amorphous Al78Y22 oxide | r2SCAN+rVV10 (remark: a learned potential made the glass) | electronic dielectric constant εel: 3.01 | static relative permittivity: 10.2
amorphous Ta93Ti7 oxide | r2SCAN+rVV10 (remark: a learned potential made the glass) | electronic dielectric constant εel: 4.38 | static relative permittivity: 21.2
a-Zr0.41Hf0.37La0.22O1.89 | r2SCAN+rVV10 (remark: a learned potential made the glass) | electronic dielectric constant εel: 4.39 | static relative permittivity: 21.8
a-As37S39Se24 | r2SCAN+rVV10 (remark: a learned potential made the glass) | electronic dielectric constant εel: 6.62 | static relative permittivity: 8.99